Calculated properties

r2SCAN+rVV10 with HSE06 band edges predicts that a substitutional Se impurity at the S site (Se_S) in AsS2 (P2_1) (Wyck. 2a, frac. coords. 0.4 0.82 0.25, most defect-favoring growth limit) has a midgap formation energy of 0.04 eV.

r2SCAN with HSE06 band edges gives F on O's site in M'-YTaO4 (P2/c) (site 4g at 0.25 0.08 0.6, in the growth that favours it most) (remark: further charges may be stable) a midgap formation energy of -0.73 eV.